[PET-OMat-S (machine-learned potential)] BeIn2SnAs2P2 [C2], at 1 GPa: lowest zone-center optical phonon frequency (negative if imaginary) = 67.47 cm^-1
[r²SCAN+U] CuCoO3 [R-3]: √⟨u_c²⟩ of Cu at 298 K = 0.056 angstrom, 298 K rms displacement ⟨u_⊥c²⟩^(1/2) of copper atoms = 0.054 angstrom, √⟨u_c²⟩ of Co at 298 K = 0.050 angstrom, 298 K rms displacement ⟨u_⊥c²⟩^(1/2) of cobalt atoms = 0.048 angstrom, √⟨u_c²⟩ of O at 298 K = 0.064 angstrom, 298 K rms displacement ⟨u_⊥c²⟩^(1/2) of oxygen atoms = 0.061 angstrom